First-principles data

Crystal & Space group & Functional & Result \\
\hline
SrSn2Se3 & Immm & optB86b-vdW & unit cell volume (12 atoms) 341.6 Å³; volume per atom 28.47 Å³ \\
Zr2Si & P4/nmm & PET-MAD-S 1.6 (machine-learned potential) & unit cell volume 118.9 Å³; number of formula units Z 2 \\
trigonal K2PoO3 & P31m, #157 & HSE06 & conventional cell volume (Z = 1) 119.0 Å³; volume per atom 19.84 Å³ \\
orthorhombic Cs2Sr3Ti4O11F2 & Fmm2, #42 & r²SCAN+rVV10 & cell volume V 1199 Å³; number of formula units Z 4; volume per atom 13.62 Å³ \\
Li3Hf6N8 & P-3m1 & r2SCAN & volume of the conventional unit cell (17 atoms) 188.0 Å³ \\
rhombohedral Mg4CdSe2Te3 & R3m, #160 & PBEsol & volume of the unit cell (hexagonal axes) 920.6 Å³; number of atoms in the cell 30 \\
rhombohedral Ba3Pd2Bi2S & R-3m, #166 & r2SCAN & unit cell volume (hexagonal axes) 1552 Å³; number of atoms in the cell 48 \\
zinc-blende CdS & - & Stillinger-Weber (force field) & unit cell volume 198.7 Å³; number of atoms in the cell 8 \\
CaMgRh2Ge2 & P-3m1 & AM05 & cell volume V 106.7 Å³; number of atoms in the cell 6; volume per atom 17.78 Å³ \\
monoclinic Mg2Nb2O7 & C2/m, #12 & r2SCAN & volume of the conventional unit cell (22 atoms) 296.8 Å³ \\
h-ScN & P63/mmc, #194 & PBEsol & volume of the unit cell 52.79 Å³; number of formula units Z 2 \\
Y2VAsO8 & I-4m2 & PBEsol & unit cell volume (24 atoms) 315.0 Å³ \\
orthorhombic MgReN3 & Cmme, #67 & r2SCAN & unit cell volume (20 atoms) 362.8 Å³ \\
tetragonal BaYCuFeO5 & P4/nmm, #129 & r²SCAN+U & unit cell volume 229.7 Å³; number of formula units Z 2 \\
orthorhombic Sc4P3S & Cmmm, #65 & PET-MAD-S 1.6 (machine-learned potential) & unit cell volume (16 atoms) 296.4 Å³ \\
hexagonal TiVB & P-62m, #189 & r2SCAN & unit-cell volume 104.3 Å³; number of formula units Z 3 \\